Simulation summary

Q: What does r2SCAN+rVV10 give for Sr3OSe2 (C2/c)?
A: The effective hole mass along a direction tilted 2° from the normal to the b–c plane is 1.3 m_e, the hole effective mass at 2° from the c axis is 2.3 m_e and the hole mass along the b-axis is 3.5 m_e.

Task: estimate the r2SCAN+U+rVV10 result for NaTl3MnCl6 (R-3c).
Answer: heat of formation -1.47 eV/atom